DFT results

Tl3OF (P2_1/m); r2SCAN+rVV10; valence-band density-of-states effective mass: 1.6 mₑ; 300 K effective density of valence-band states NV: 5.1e+19 cm⁻³; energy offset between the first and second valence bands: 0.52 eV
TlSO2Br (Pmmn); r2SCAN+rVV10; valence-band density-of-states effective mass: 2.8 mₑ; 300 K effective density of valence-band states NV: 1.2e+20 cm⁻³; energy offset between the first and second valence bands: 0.00 eV
tantalum trisulphide (P2_1/m); r2SCAN+rVV10; valence-band density-of-states effective mass: 2.6 mₑ; 300 K effective density of valence-band states NV: 1e+20 cm⁻³; energy offset between the first and second valence bands: 0.32 eV
Nb2SiSe4 (P2_1/c); r2SCAN+rVV10; valence-band density-of-states effective mass: 1.7 mₑ; 300 K effective density of valence-band states NV: 5.7e+19 cm⁻³; energy offset between the first and second valence bands: 0.00 eV
HgPb2O2BrCl (Cm); r2SCAN meta-GGA; valence-band density-of-states effective mass: 1.1 mₑ; 300 K effective density of valence-band states NV: 2.8e+19 cm⁻³; energy offset between the first and second valence bands: 0.61 eV